Computed values

BiCu3S3 (R-3) by r²SCAN => magnetic moment 0.00 μB per formula unit
fayalite (ferrous orthosilicate) by r2SCAN+rVV10 (remark: in its own antiferromagnetic order) => magnetic moment 0.00 μB per formula unit
CrRh5Cu2 (I4/mmm, tetragonal) by r²SCAN => magnetic moment 1.22 μB per formula unit
Zr3Ir6FeCo2 (C2/m, monoclinic) by optB88-vdW (remark: not the ground state) => magnetic moment 1.96 μB per formula unit
Zr4CoGe (P4/mcc, tetragonal) by r²SCAN => magnetic moment 0.05 μB per formula unit
BaV4Sb12 (Im-3) by r²SCAN => magnetic moment 0.00 μB per formula unit
V2SSe2 (P-3m1, trigonal) by RPBE (remark: another spin order may be lower) => magnetic moment 4.00 μB per formula unit
Na2Th5(CN2)2N6 (P-3m1) by r²SCAN => magnetic moment 0.00 μB per formula unit
rubidium nickel tribromide (RbNiBr3) (P63/mmc, hexagonal) by HISS (remark: not the ground state) => magnetic moment 2.0 μB per formula unit
GaPON2 (Cm, monoclinic) by r²SCAN => magnetic moment 0.00 μB per formula unit
BaSrCeBiO6 (P-1, triclinic) by r2SCAN+rVV10 => magnetic moment 0.00 μB per formula unit
RuCoPbO6 (P312) by r²SCAN => magnetic moment 1.17 μB per formula unit
Sc2HfZrN4 (P4/mmm) by r²SCAN => magnetic moment 0.00 μB per formula unit
lithium nickelate (LiNiO2) (Pmmn, orthorhombic) by r2SCAN+U => magnetic moment 0.00 μB per formula unit
KTiO(BO3) (P3, trigonal) by r²SCAN => magnetic moment 0.00 μB per formula unit
Na2BaSn (Pmmn, orthorhombic) by GGA-PBE => magnetic moment 0.00 μB per formula unit